Simulation summary

Pu₇AsCl₁₂ in R-3, rhombohedral was studied in r2SCAN+U, where its net spin moment μS from a spin-orbit calculation equals 40.05 μB per formula unit.

ZnSrIO₆ in P312, trigonal was studied in DFT-r2SCAN, where its net spin moment μS from a spin-orbit calculation equals 1.00 μB per formula unit.

CrTaTi in Amm2, orthorhombic was studied in DFT-r2SCAN, where its net spin moment μS from a spin-orbit calculation equals 0.63 μB per formula unit.

Within DFT-r2SCAN, ZnFe₃Hf₄ in P4/mmm, tetragonal is found to have a net spin moment μS from a spin-orbit calculation of 0.65 μB per formula unit.

Within DFT-r2SCAN, FeTaB in P-62m, hexagonal is found to have a net spin moment μS from a spin-orbit calculation of 0.34 μB per formula unit.

Within DFT-r2SCAN, NiSc₆Te₂ in P-62m, hexagonal is found to have a net spin moment μS from a spin-orbit calculation of 0.93 μB per formula unit.

ZnRb₅O₂Te in P4/mmm, tetragonal was studied in r2SCAN+rVV10, where its net spin moment μS from a spin-orbit calculation equals 0.84 μB per formula unit.

Within DFT-r2SCAN, PtNi₆Sc₁₂ in Im-3, cubic is found to have a net spin moment μS from a spin-orbit calculation of 3.57 μB per formula unit.

Within DFT-r2SCAN, IrYSi in P4/nmm, tetragonal is found to have a net spin moment μS from a spin-orbit calculation of 0.23 μB per formula unit.

Sc8PtZn2 in C2/m was studied in DFT-r2SCAN, where its net spin moment μS from a spin-orbit calculation equals 1.33 μB per formula unit.